{"compound": "V3Al", "space_group": "P4/mmm, No. 123", "system": "-2.4% biaxial strain in the (100) plane", "method": "DFT (r2SCAN)", "lattice parameter c [Å]": 5.708, "mass density [g cm⁻³]": 5.567, "avg. NN distance rNN [Å]": 2.565, "smallest first-neighbour distance of aluminum [Å]": 2.663, "longest Al bond length in the first coordination shell [Å]": 3.139, "out-of-plane strain ε⊥ for the (100) orientation [%]": 2.355}
{"compound": "B5PAsSb3", "space_group": "R3m", "system": "-0.75% biaxial strain in the (10-10) plane", "method": "hybrid DFT (HSE06)", "lattice parameter c [Å]": 43.12, "mass density [g cm⁻³]": 5.614, "avg. NN distance rNN [Å]": 2.096, "smallest first-neighbour distance of boron [Å]": 1.928, "longest B bond length in the first coordination shell [Å]": 2.263, "out-of-plane strain ε⊥ for the (10-10) orientation [%]": 0.262}
{"compound": "AuBS2", "space_group": "P21, No. 4", "method": "DFT (PBEsol)", "remark": "doubtful", "lattice parameter c [Å]": 6.900, "average Au-site bond length (5 nearest neighbors) [Å]": 2.429}